{"compound": "tetragonal SnSi3", "space_group": "P-4m2", "method": "GGA-PBEsol", "unit cell volume [Å³]": 92.91, "number of formula units Z": 1}
{"compound": "orthorhombic Fe5Sb4", "space_group": "Imm2", "method": "PET-OMat-S (machine-learned potential)", "conventional cell volume (18 atoms) [Å³]": 299.1}
{"compound": "Na", "space_group": "P63/mmc", "method": "r²SCAN", "unit cell volume (2 atoms) [Å³]": 75.52}
{"compound": "rhombohedral Tl3VSb3Se8", "space_group": "R-3m", "method": "r²SCAN+rVV10", "volume of the conventional unit cell (hexagonal axes) [Å³]": 1265, "number of formula units Z": 3}
{"compound": "tetragonal Ti4IrZn3", "space_group": "P4/mmm", "method": "GGA-PBEsol", "conventional cell volume [Å³]": 118.6, "number of formula units Z": 1}
{"compound": "monoclinic In2GaAl5N8", "space_group": "Cm", "method": "GGA-PBEsol", "unit-cell volume (32 atoms) [Å³]": 375.0, "volume per atom [Å³]": 11.72}
{"compound": "ZrMn2B2", "space_group": "I4/mmm", "method": "GGA-PBEsol", "unit-cell volume [Å³]": 104.3, "number of formula units Z": 2}
{"compound": "monoclinic W2MoS6", "space_group": "Cm", "method": "rVV10", "unit cell volume [Å³]": 333.7, "number of formula units Z": 2, "volume per atom [Å³]": 18.54}
{"compound": "monoclinic LaIn3Bi2", "space_group": "C2/c", "method": "r²SCAN+rVV10", "cell volume V (Z = 4) [Å³]": 695.0}
{"compound": "tetragonal Hf2Ti2VN5", "space_group": "I4/mmm", "method": "PET-OMat-S (machine-learned potential)", "volume of the conventional unit cell (Z = 2) [Å³]": 209.2, "volume per atom [Å³]": 10.46}
{"compound": "1T-TaS2", "method": "r²SCAN+rVV10", "volume of the conventional unit cell [Å³]": 58.44, "number of atoms in the cell": 3}
{"compound": "orthorhombic Re3Fe13", "space_group": "Amm2", "method": "r²SCAN", "volume of the conventional unit cell [Å³]": 391.0, "number of formula units Z": 2}
{"compound": "trigonal InBN2", "space_group": "P3m1", "method": "PET-OMat-S (machine-learned potential)", "volume of the unit cell (4 atoms) [Å³]": 43.03}
{"compound": "monoclinic Hf2Ti4PdSb", "space_group": "Pm", "method": "SG4", "cell volume (8 atoms) [Å³]": 141.0, "volume per atom [Å³]": 17.63}
{"compound": "cubic Ca2ZnGa", "space_group": "Fm-3m", "method": "r²SCAN", "unit cell volume [Å³]": 388.8, "number of formula units Z": 4, "volume per atom [Å³]": 24.30}
{"compound": "Sc2Te", "space_group": "P63mc", "method": "SevenNet-l3i5 (machine-learned potential)", "unit cell volume [Å³]": 156.6, "number of atoms in the cell": 6}